DFT results

Calculations on a S monovacancy (V_S) in chalcopyrite CuGaS2 with r²SCAN with HSE06 band edges yield an E_ZPL (hole capture, initial charge -1) of 1.68 eV, a lattice relaxation energy for hole capture by the -1 charge state of 0.44 eV, a mean energy of the phonons coupled to hole capture by a centre of charge -1 of 16 meV, a crossing-point barrier for nonradiative multiphonon hole capture by the center in charge state -1 of 0.88 eV, a peak photon energy emitted if hole capture by the -1 charge state is radiative of 1.24 eV and a PL band width W(300 K) for hole capture by the -1 state of 0.36 eV.
With r²SCAN+rVV10, we obtain for C15H9NO6 (space group P21/m) a mean Bader effective charge Q_B of C of 0.26 e, a mean Bader effective charge Q_B of H of 0.18 e, a mean Bader effective charge Q_B of O of -0.95 e and a mean Bader effective charge Q_B of N of 0.26 e.
Calculations on Ni(001) on top of Y2O3(110) with r²SCAN+rVV10 yield an interfacial separation of 1.92 Å.
Calculations on Sr3TaP3O (space group Pnma, no. 62) (T = 600 K) with r²SCAN+rVV10 yield a 3rd-order/2nd-order force ratio in percent for thermal displacements with classical statistics of 23, a percent of heat-carrying phonon scattering due to four-phonon processes of 7 and a 100 × κ_C/(κ_P + κ_C) of 10.
With r²SCAN, we obtain for LiZn2F5 (space group Cmcm, no. 63) an absolute value of eQV_zz/h at the zinc nucleus of 4.53 MHz and a highest nuclear quadrupole resonance frequency of zinc of 1.28 MHz.
With r²SCAN, we obtain for Nb3VGa2C2 (space group P3m1) a Nb 4d partial density of states at the Fermi level per eV per Nb atom of 0.66, a V 3d partial density of states at the Fermi level per eV per V atom of 1.15, a Ga 4s partial density of states at the Fermi level per eV per Ga atom of 0.004, a Ga 4p partial density of states at the Fermi level per eV per Ga atom of 0.15 and a C 2p partial density of states at the Fermi level per eV per C atom of 0.063.
With PBE0-1/3, we obtain for Ge substituting for As in Ba2Ca2As2O (space group I4/mmm) (1 in 10) (remark: doubtful) a calculated largest gap near E_F of 1.665 eV.
With r²SCAN, we obtain for Y3Pd2Zn (space group P-3m1) an unscreened free-carrier plasma energy ħω_p of 4.31 eV, a lowest bare plasma energy over all polarisations of 3.95 eV, a lowest bulk plasmon energy of 11.67 eV, a Q_LSP (−ε′/ε″) at 633 nm of 0.48, a solar absorptance at zero transmittance of 39 % and a daylight transmission at 10 nm thickness of 52 %.
With r²SCAN, we obtain for a neutral N vacancy in Ca7FeHf6N14 (space group P-1) (N-rich) a formation enthalpy of 0.8 eV.
With r²SCAN, we obtain for Ta2W3Si10 (space group C2/m) a bulk modulus B_0 of 216 GPa.
Calculations on Y3BS6 (space group Cmc21) with r²SCAN yield a shear modulus of 32.4 GPa, a modulus of elasticity of 84.4 GPa, a Poisson's ratio of 0.30, a volumetric mass density of 3.62 g/cm3, a bulk modulus under hydrostatic loading of 70.3 GPa and an A^U of 0.40.
With HSE06, we obtain for P substituting for S in KAuCdS2 (space group P2/c) (1 in 12) a lattice constant a of 5.589 Å, a b of 6.942 Å, a c of 7.266 Å, an average of the 3 shortest interatomic distances from the doping site of 2.489 Å and a volume change per atom of 0.861 %.
With r²SCAN, we obtain for Na4ReN3 (space group Cc) a stiffness matrix element C11 of 73.5 GPa, a stiffness matrix element C12 of 31.4 GPa, a stiffness matrix element C13 of 32.5 GPa, a stiffness matrix element C22 of 73.0 GPa, a stiffness matrix element C23 of 34.6 GPa and a stiffness matrix element C33 of 73.0 GPa.
With r²SCAN+U, we obtain for YMg30VO32 (space group P4/mmm, no. 123) a local magnetic moment on V of 2.24 μB.
With r²SCAN, we obtain for Li4RhN2 (space group P63/mmc, no. 194) a maximum on-site magnetic moment of 0.73 μB, a μ_0M of 0.00 T, a modulus of the electron spin polarization P(E_F) of 0.00 % and a lowest energy among non-FM spin configurations, referenced to FM of -90 meV per magnetic atom.
Calculations on AlS (space group P63/mmc) with r²SCAN's bands fitted to HSE06's (with spin-orbit coupling) yield an E_g used (HSE06+SOC) of 2.00 eV.
Calculations on an α-Na3PS4(001) slab with r²SCAN+rVV10 yield a surface energy γ of 0.4 J/m2.
With GGA-PBEsol, we obtain for Fe2RhMn3Ni2 (space group R3m, no. 160) (remark: doubtful) a formation energy from the elements of 0.0 eV/atom.
With r²SCAN+D3(BJ), we obtain for a two-dimensional crystal of TiS2I2 an ionization potential (IP) of 6.1 eV.
Calculations on bismoclite (BiOCl) with r²SCAN+rVV10 yield an average on-site force constant of Bi of 160 N/m, an average on-site force constant of O of 151 N/m and an average on-site force constant of Cl of 53 N/m.
Calculations on orthorhombic Sr2Ta2O7(010) on top of tetragonal CuInSe2(110) with r²SCAN+rVV10 yield a work of separation of 0.67 J/m2, a smallest cross-interface atomic separation of 2.14 Å and an interface dipole potential of -1.35 eV.
Calculations on hole transport in NaCaSiO3(OH) (space group P21, no. 4) with r²SCAN+SOC (remark: The holes are so heavy that they may hop rather than move in bands, which the calculation assumes) yield an absolute Seebeck coefficient S(T = 900 K) at doping level N = 1e+18 cm⁻³ of 851 μV K⁻¹, an absolute Seebeck coefficient S(T = 900 K) at doping level N = 1e+19 cm⁻³ of 652 μV K⁻¹, an absolute Seebeck coefficient S(T = 900 K) at doping level N = 1e+20 cm⁻³ of 454 μV K⁻¹ and an absolute Seebeck coefficient S(T = 900 K) at doping level N = 1e+21 cm⁻³ of 255 μV K⁻¹.
With GGA-PBEsol, we obtain for TiVCr2N4 (space group Pmmm, no. 47) (remark: doubtful: it relaxed to a cell whose proportions differ from the given one's by over 8%) an atomic volume of 9 A^3/atom.
With r²SCAN+rVV10 with HSE06 band edges, we obtain for zinc-blende BN(110) covered by cubic TiCoSb(110) a band offset VBM(TiCoSb) − VBM(BN) of 1.81 eV and a band offset CBM(TiCoSb) − CBM(BN) of -2.59 eV.